Simulation summary

Formula  Symmetry  Case  Theory  Remark  Result
trigonal Sr6Pt2Au (11-20)  P-31m  14.8 Å thick  r2SCAN+SOC  doubtful  average DOS within approximately ±0.2 eV of the Fermi level 0.502 states/eV per atom
TiRh2Al3  P4/mmm  +1.5% biaxial strain in the (001) plane  HSE06  -  average DOS within approximately ±0.2 eV of the Fermi level 0.282 states/eV per atom; energy relative to the unstrained structure 5.718 meV per atom; ⟨σ∥⟩ (tension positive) 4.013 GPa
monoclinic Ca2HfZrSbP3  Pm  -  PBEsol  -  average DOS within approximately ±0.2 eV of the Fermi level 0.197 states/eV per atom
tetragonal TiTa2W  P4/mmm  with the lattice vectors of TiTa2Cr  LDA  -  average DOS within approximately ±0.2 eV of the Fermi level 1.256 states/eV per atom; average Fermi velocity 4.467 10⁵ m/s
tetragonal MgHfBi  P4/nmm  -  HISS+SOC  -  average DOS within approximately ±0.2 eV of the Fermi level 0.279 states/eV per atom
tetragonal BaLu2Ag3  P4/mmm  -  r2SCAN  -  average DOS within approximately ±0.2 eV of the Fermi level 0.579 states/eV per atom; direction-averaged Drude plasma frequency 4.558 eV; bare in-plane plasma frequency ωp,ab 5.244 eV; Drude plasma frequency for light polarized along c 2.708 eV; orientation-averaged ρλ product 14.52 10⁻¹⁶ Ω m²; basal-plane ρλ 11.50 10⁻¹⁶ Ω m²
tetragonal NiCu2  I4/mmm  with the lattice vectors of PdCu2  HSE06  -  average DOS within approximately ±0.2 eV of the Fermi level 0.263 states/eV per atom; average Fermi velocity 8.329 10⁵ m/s
monoclinic ZrTiTe4  P2/m  -  r2SCAN+D3(BJ)  doubtful  average DOS within approximately ±0.2 eV of the Fermi level 0.304 states/eV per atom
tetragonal Zr2RuHg  P4/mmm  -  r2SCAN  -  average DOS within approximately ±0.2 eV of the Fermi level 0.629 states/eV per atom; average Fermi velocity 3.470 10⁵ m/s
trigonal Co2Al3  P-3m1  +2% equibiaxial strain in (11-20)  PBEsol  -  average DOS within approximately ±0.2 eV of the Fermi level 0.813 states/eV per atom; energy relative to the unstrained structure 9.171 meV per atom; ⟨σ∥⟩ (tension positive) 5.312 GPa
NiCu  Pm-3m  -  PBEsol  -  average DOS within approximately ±0.2 eV of the Fermi level 1.753 states/eV per atom; average Fermi velocity 1.787 10⁵ m/s; electron spin polarization in an energy window around EF -29.77 %; largest atomic spin magnetic moment 0.126 μ_B
Cu2CrCl6  R3  -  optPBE-vdW  -  average DOS within approximately ±0.2 eV of the Fermi level 0.911 states/eV per atom; electron spin polarization in an energy window around EF 90.83 %; largest atomic spin magnetic moment 2.658 μ_B